Compound & Symmetry & Functional & Result \\
\hline
La$_3$TiSb$_5$ & P6$_3$/mcm, hexagonal & r2SCAN+rVV10 & unit cell volume (Z = 2) 497.5 Å³ \\
SrMg$_2$Au$_2$Pb$_2$ & R$\bar{3}$m, rhombohedral & GGA-PBEsol & unit cell volume (hexagonal axes, 21 atoms) 508.2 Å³ \\